Calculated properties

Ag₂PuBr₆ (P2₁/c)
functional: r2SCAN+rVV10
electron effective mass: 10.00 m_e

Bi₄MgO₈ (P1̄)
functional: r2SCAN meta-GGA
electron effective mass: 0.79 m_e

As₂S₅ (Fdd2)
functional: r2SCAN+rVV10
electron effective mass: 0.96 m_e

CsNiThSe₃ (P1̄)
functional: r2SCAN+rVV10
electron effective mass: 8.10 m_e

MgSn₂O₃ (C2/m), -3% biaxial strain in the (001) plane, other dimensions held
functional: rev-vdW-DF2
electron effective mass: 0.58 m_e

LaCuO₃ (Pbcm)
functional: r2SCAN meta-GGA
electron effective mass: 2.80 m_e

Pr2Ti3O8Cl2 (Pbcn)
functional: r2SCAN meta-GGA
electron effective mass: 15.00 m_e

KCaAs (P4/nmm)
functional: r2SCAN+rVV10
electron effective mass: 0.28 m_e

P (R3̄m)
functional: DFT-LDA
electron effective mass: 0.45 m_e
measured: P (black phosphorus, Cmce): electron mass 0.291 m_e (single crystal, cyclotron mass, field perpendicular to ac plane, 1.3-3.2 meV, cyclotron resonance)

Rb₂Hg₃Br₈ (C2/m)
functional: r2SCAN+rVV10
electron effective mass: 0.57 m_e

BaBiAlO₄ (P2₁/m)
functional: r2SCAN meta-GGA
electron effective mass: 0.91 m_e

RhAsS (P213)
functional: r2SCAN meta-GGA
electron effective mass: 1.40 m_e

BaZnO₂ (P3₁21)
functional: WC
electron effective mass: 0.35 m_e

cubic NaTaO₃ (Pm3̄m)
functional: PBEsol+SOC
electron effective mass: 0.38 m_e

C₁₈H₁₀Br₂O₂S₂ (P2₁/c)
functional: DFT-LDA
electron effective mass: 1.34 m_e

Rb₂Yb₂SbAs (P4mm)
functional: r2SCAN+rVV10
electron effective mass: 0.78 m_e

GeIF₃ (Cmc2₁), at 3 GPa
functional: optB88-vdW
electron effective mass: 0.48 m_e

Mg₃Mn₃(AsO₄)₄ (P2₁/c)
functional: r2SCAN+U
electron effective mass: 0.44 m_e

Ga₅P₄Sb (I4̄)
functional: DFT-LDA
electron effective mass: 0.07 m_e

spodiosite-type Ca₂(AsO₄)Cl
functional: r2SCAN meta-GGA
electron effective mass: 0.52 m_e

α-N (Pa3̄)
functional: mTASK
remark: doubtful: the differences between the cells may be largely numerical noise or rounding
electron effective mass: 2.49 m_e

CuI (P-3m1)
functional: HSE06+D3
electron effective mass: 0.24 m_e
measured: CuI (F-43m): electron mass 0.33 m_e

In₂TiF₆ (P3̄m1)
functional: r2SCAN meta-GGA
remark: doubtful
electron effective mass: 6.60 m_e

YScO2S (P21/m)
functional: r2SCAN meta-GGA
electron effective mass: 0.89 m_e

CaGeF₆ (P3̄1c)
functional: HSE06 hybrid DFT
electron effective mass: 0.65 m_e

AcScGa₂O₆ (R3̄)
functional: r2SCAN meta-GGA
electron effective mass: 0.41 m_e

AgAl₅Te₈ (F4̄3m)
functional: r2SCAN+rVV10
electron effective mass: 0.11 m_e

BaGdCuSe₃ (Cmcm)
functional: r2SCAN+rVV10
electron effective mass: 0.61 m_e

In₃AlAs₄ (P4̄3m)
functional: r2SCAN+rVV10
electron effective mass: 0.06 m_e

CsK₂TcBr₈ (P2/m)
functional: r2SCAN+rVV10
electron effective mass: 0.07 m_e

CsTl₂HCl₄ (Fmm2)
functional: r2SCAN+rVV10
electron effective mass: 0.40 m_e

InGa₃S₄ (R3m), at 4 GPa
functional: rev-vdW-DF2
remark: doubtful
electron effective mass: 0.47 m_e